Simulation summary

TaNbCN (P6_3mc) by PBEsol+DMFT => γ_el 2.656 mJ/(mol K²)
Sr2PtCu (Amm2) by r2SCAN meta-GGA => hull distance 10 meV/atom, cohesive energy E_c 3.82 eV per atom, electronic density of states at the Fermi level N(E_F) 0.41 per eV per atom, γ_band 3.88 mJ/(mol K²), volumetric mass density 6.65 g/cc, heat of formation with spin-orbit effects included -0.502 eV per atom
BaNiPdZn (R3m) by r2SCAN meta-GGA => hull distance 71 meV/atom, cohesive energy E_c 3.42 eV per atom, electronic density of states at the Fermi level N(E_F) 0.52 per eV per atom, γ_band 4.88 mJ/(mol K²), volumetric mass density 6.85 g/cc
Ti2NiB2 (Cmmm) by PBEsol, quasi-harmonic to first order, at constant pressure, with the electrons' part, if any => constant-pressure heat capacity at room temperature calculated with PBEsol 95.5 J/(mol K)
Y2Cu2Zn (Immm) by r2SCAN meta-GGA => hull distance 23 meV/atom, cohesive energy E_c 3.78 eV per atom, electronic density of states at the Fermi level N(E_F) 0.65 per eV per atom, γ_band 7.70 mJ/(mol K²), volumetric mass density 6.29 g/cc
α-rhombohedral B, at 5 GPa by PET-OMAD-S (machine-learned potential) => lowest q = 0 optical phonon frequency ν_opt (minus sign if imaginary) 515.6 1/cm, average linear CTE at room temperature 2.648 10⁻⁶/K, α_⊥c(300 K) 1.286 10⁻⁶/K, linear thermal expansivity along c at room temperature 5.373 10⁻⁶/K, macroscopic Grüneisen parameter at room temperature 0.651, heat capacity C_p at room temperature 10.76 J/(mol K); vs experiment: B (β, R-3m) at ambient pressure: linear thermal expansion coefficient 5 10⁻⁶/K (273 to 373 K); B (β, rhombohedral, R-3m) at ambient pressure: Grüneisen parameter 1 (high-temperature value, thermal expansion); B (β-rhombohedral, R-3m) at ambient pressure: heat capacity 2.65 cal/(mol K) (298 K)
Eu3Zr(PO4)4 (Cm) by r2SCAN meta-GGA => hull distance 0.0 meV/atom, cohesive energy E_c 6.01 eV per atom, electronic density of states at the Fermi level N(E_F) 0.58 per eV per atom, γ_band 32.9 mJ/(mol K²), volumetric mass density 5.19 g/cc
Pt2In3 (P-3m1) by r2SCAN meta-GGA => hull distance 14 meV/atom, cohesive energy E_c 4.31 eV per atom, electronic density of states at the Fermi level N(E_F) 0.20 per eV per atom, γ_band 2.40 mJ/(mol K²), volumetric mass density 12.13 g/cc, heat of formation with spin-orbit effects included -0.572 eV per atom
HoNiGe (Pnma) by r2SCAN meta-GGA => hull distance 0.0 meV/atom, electronic density of states at the Fermi level N(E_F) 0.54 per eV per atom, γ_band 3.78 mJ/(mol K²), volumetric mass density 9.50 g/cc
Ca5Cu4 (P2_1/c) by r2SCAN meta-GGA => hull distance 39 meV/atom, cohesive energy E_c 2.95 eV per atom, electronic density of states at the Fermi level N(E_F) 0.50 per eV per atom, γ_band 10.53 mJ/(mol K²), volumetric mass density 3.31 g/cc
Y2ScRu2 (Immm) by r2SCAN meta-GGA => hull distance 45 meV/atom, cohesive energy E_c 5.35 eV per atom, electronic density of states at the Fermi level N(E_F) 0.67 per eV per atom, γ_band 7.85 mJ/(mol K²), volumetric mass density 6.57 g/cc
CsCl-type RuSi by r2SCAN meta-GGA => mass-specific heat capacity at room temperature 0.348 J/g·K, electronic contribution to the heat capacity 0.2 J/(mol K)
CaPd2Al (P6_3/mmc) by r2SCAN meta-GGA => hull distance 50 meV/atom, cohesive energy E_c 4.27 eV per atom, electronic density of states at the Fermi level N(E_F) 0.39 per eV per atom, γ_band 3.68 mJ/(mol K²), volumetric mass density 5.97 g/cc
Pu2Pt2In (P4/mbm) by r2SCAN meta-GGA => hull distance 1 meV/atom, cohesive energy E_c 5.02 eV per atom, electronic density of states at the Fermi level N(E_F) 1.02 per eV per atom, γ_band 12.00 mJ/(mol K²), volumetric mass density 14.47 g/cc, heat of formation with spin-orbit effects included -0.947 eV per atom
Rb3Na2GaF9 (P-3m1) by r2SCAN meta-GGA => hull distance 36 meV/atom, cohesive energy E_c 3.84 eV per atom, electronic density of states at the Fermi level N(E_F) 0.26 per eV per atom, γ_band 9.3 mJ/(mol K²), volumetric mass density 3.94 g/cc
Co2AuCu2In (P3m1), at 16 GPa by PBEsol+DMFT => γ_el 31.002 mJ/(mol K²)